compound; symmetry; case; method; remark; result
cubic BaMgNbO₆Sr; F-43m, cubic; -; r2SCAN meta-GGA; -; "site moments (Nb) -0.04 μB; site moments (O) 0.17 μB"
Cmcm ScGe₂(010) on top of Pnma Ba₃GeO(010); -; -; r²SCAN+rVV10; -; "shortest distance across 1.83 Å; interface dipole 3.10 eV"
monoclinic HfO2; P21/c; Si on Hf's site next to Zr on Hf's site; HSE06 hybrid DFT; some electrons of Si_Hf–Zr_Hf(-2) may be the host's own; "transition level above valence band (-1/-2) 4.96 eV; transition level below conduction band (-1/-2) 0.72 eV"
MgHgSe2; Cm; -; r²SCAN+rVV10; -; "energy above hull 58 meV/atom; cohesive energy 2.80 eV/atom; density 6.38 g/cm³; formation energy with spin-orbit coupling -0.809 eV/atom"
hexagonal AsAuLi₂; P6₃/mmc, hexagonal; -; HSEsol; -; density of states within about 0.2 eV of the Fermi level 0.065 states/eV per atom
tetragonal CuF₂La₂N₂; I4/mmm, tetragonal; at 300 K; r2SCAN meta-GGA; -; "frequency below which heat is carried in 100 nm grains (50%) 95 cm-1; frequency below which heat is carried in 100 nm grains (90%) 257 cm-1"
monoclinic BrCl₂Eu; Pm, monoclinic; -; r²SCAN+rVV10; -; "resistivity times mean free path along worst axis 799 ×10⁻¹⁶ Ω m²; spin polarisation of current 99 %"
monoclinic Bi₇O₁₈Ta₃; C2/m, monoclinic; positive charge carriers (holes); HSE06 hybrid DFT; -; "Seebeck coefficient at 900 K (doping 1e+18 per cm³) 690 μV/K; Seebeck coefficient at 900 K (doping 1e+19 per cm³) 491 μV/K; Seebeck coefficient at 900 K (doping 1e+20 per cm³) 293 μV/K; Seebeck coefficient at 900 K (doping 1e+21 per cm³) 97 μV/K"
tetragonal Mn₃O₈Ta₂; I4₁/a, tetragonal; -; r²SCAN+U; -; mean electron effective mass 17.00 electron masses
trigonal Sb₂Te₃; P-3m1, trigonal; temperature: 600, bands: hse06, carriers: holes, doping: 19; perturbation theory (r²SCAN); -; electronic permittivity, as AMSET was given it 29.4
triclinic BrMoNdO₄; P-1, triclinic; -; r2SCAN meta-GGA; -; volume 19.0 Å³ per atom
tetragonal As₄BeMgSn₂; I-4, tetragonal; -; r²SCAN+rVV10; -; "field gradient Vzz (Mg) -0.43 ×10²¹ V/m²; field gradient's asymmetry (Mg) 0.00; quadrupole coupling size (Mg) 2.08 MHz; highest NQR line (Mg) 0.623 MHz; field gradient Vzz (Be) 0.005 ×10²¹ V/m²; field gradient's asymmetry (Be) 0.00"